At the WC level, Ga<sub>2</sub>Ho [Fd-3m, #227] (constrained to the HoAl<sub>2</sub> lattice) shows a D(E) averaged from about 0.2 eV below to about 0.2 eV above E<sub>F</sub> of 5.470 states/eV per atom, a degree of spin polarisation around E<sub>F</sub> of -90.12 % and a maximum atom-resolved spin moment of 3.540 μ_B. When unstrained Ga2Ho (P6/mmm) is measured, the ordered moment is 9.5 μB (for Ho, 4.2 K).

According to r2SCAN, NaCs<sub>2</sub>PO<sub>4</sub> [P2<sub>1</sub>/m, #11] has a V/N of 18 Å³ per atom.

At the HSE06 level, CuBi<sub>2</sub>O<sub>4</sub> [I4cm, #108] shows a clamped-ion dielectric permittivity ε(∞) of 5.34, a refr. index of 2.31, a birefringence δ of 0.019, an electronic zero-frequency reflectivity R(0) of 0.157 and an electronic polarizability of 15.3 Å³ per formula unit.

At the G0W0+BSE level, VAlO<sub>4</sub> [F-43m, #216] (pressure: 3 GPa) shows a binding energy of the first direct exciton of 2.831 eV, a lowest optically allowed excitonic transition energy of 4.353 eV and a RI at 589 nm (incl. excitons) of 1.598.